Calculated properties

Within r²SCAN, Hf$_{2}$Ru$_{3}$Sb$_{2}$ (R3m) is found to have a maximum thickness-shear electromechanical coupling coefficient k² of 0.3 %, a thin-film piezo coefficient e31f (max.) of 0.43 C/m² and a maximum energy harvesting figure of merit of 0.5 GPa.
Within r2SCAN+rVV10 and r2SCAN, ordered W$_{0.5}$Mo$_{0.5}$Se$_{2}$ (P$\bar{6}$m2) is found to have a maximum thickness-shear electromechanical coupling coefficient k² of 0.1 %, a thin-film piezo coefficient e31f (max.) of 0.11 C/m² and a maximum energy harvesting figure of merit of 0.1 GPa.
Within r2SCAN+U and HSE06, FeSc(AsO$_{4}$)$_{2}$ (I$\bar{4}$m2) is found to have a maximum thickness-shear electromechanical coupling coefficient k² of 0.4 %, a thin-film piezo coefficient e31f (max.) of 0.36 C/m² and a maximum energy harvesting figure of merit of 0.57 GPa.
Within r2SCAN+U and HSE06, FeScIn$_{2}$O$_{6}$ (R3) is found to have a maximum thickness-shear electromechanical coupling coefficient k² of 1.7 %, a thin-film piezo coefficient e31f (max.) of 0.33 C/m² and a maximum energy harvesting figure of merit of 0.68 GPa.
Within r²SCAN, MgZnS2 (I-42d) is found to have a maximum thickness-shear electromechanical coupling coefficient k² of 2.2 %, a thin-film piezo coefficient e31f (max.) of 0.25 C/m² and a maximum energy harvesting figure of merit of 0.95 GPa.
Within r2SCAN+rVV10 and r2SCAN, Y3Au3Bi4 (I-43d) is found to have a maximum thickness-shear electromechanical coupling coefficient k² of 4.3 %, a thin-film piezo coefficient e31f (max.) of 0.88 C/m² and a maximum energy harvesting figure of merit of 2.3 GPa.
Within r²SCAN, NaSbP$_{2}$S$_{6}$ (P2$_{1}$) is found to have a maximum thickness-shear electromechanical coupling coefficient k² of 4.7 %, a thin-film piezo coefficient e31f (max.) of 0.38 C/m² and a maximum energy harvesting figure of merit of 0.98 GPa.
Within r2SCAN+rVV10 and r2SCAN, magnesium indium telluride (MgIn$_{2}$Te$_{4}$) (P$\bar{4}$2m) is found to have a maximum thickness-shear electromechanical coupling coefficient k² of 1.5 %, a thin-film piezo coefficient e31f (max.) of 0.20 C/m² and a maximum energy harvesting figure of merit of 0.46 GPa.